DFT results

DFT-r2SCAN gives CsRbAu₂O₄ [Amm2] (2 GPa) a softest optical mode frequency at q = 0 (negative if unstable) of 49.08 cm-1.
DFT-HSE06 predicts that K₂PdS₂ [Cmc2₁] has an atomic volume of 25.1 Å^3/atom.
r²SCAN+D3(BJ)-ATM gives Na₄LiInO₄ [C2] (remark: doubtful: it includes the strain energy of another functional's geometry) an E_mix (ref. Li₅InO₄ and Na₅InO₄, both C2/m) of 31.12 meV/atom.
GW (G0W0@r²SCAN) gives YAlO3 [Pnma] a theoretical band gap of 8.37 eV.